Computed values

According to HSE06, Li$_2$SrYF$_8$ (No. 82) has a calculated band gap in one spin channel of 10.38 eV.
At the r²SCAN level, the (100) surface plane of Zn$_2$BeO$_3$ (No. 44) (terminated by Zn$_2$BeO$_3$ over Zn$_2$BeO$_3$) shows a Be surface-atom displacement along the outward normal, referenced to the slab center of -0.38 angstrom and a Zn surface-atom displacement along the outward normal, referenced to the slab center of -0.14 angstrom.
At the r²SCAN+rVV10 level, C$_3$H$_{10}$NI (No. 11) shows an electron occupation of the 2p subshell per carbon atom of 3.1, an occupied C 2p band center relative to the valence band maximum of -5.50 eV, an electron occupation of the 1s subshell per hydrogen atom of 0.7, an occupied H 1s band center relative to the valence band maximum of -5.78 eV, an electron occupation of the 2p subshell per nitrogen atom of 2.9 and an occupied N 2p band center relative to the valence band maximum of -7.20 eV.
According to r²SCAN, Sc$_2$Pd$_2$PBiO$_2$ (No. 99) has a lowest zone-center optical phonon frequency (negative if imaginary) of 22.72 1/cm.
At the r²SCAN level, low-temperature La$_2$WO$_6$ shows a mean La on-site force constant of 182 N/m, a mean W on-site force constant of 650 N/m and a mean O on-site force constant of 198 N/m.
At the r²SCAN level, CaRhZn (No. 74) shows an ε$_1$ at 633 nm of -6.8 and an imaginary permittivity ε″ at 633 nm of 16.
According to r²SCAN+rVV10, KSc(C2O4)2·2H2O (P6222) has an electron occupation of the 2p subshell per carbon atom of 1.9, an occupied C 2p band center relative to the valence band maximum of -6.15 eV, an electron occupation of the 2p subshell per oxygen atom of 4.8 and an occupied O 2p band center relative to the valence band maximum of -2.93 eV.
At the HSE06 level, MgBeZn$_2$Se$_4$ (No. 121) shows an enthalpy of formation of -1.01 eV atom⁻¹.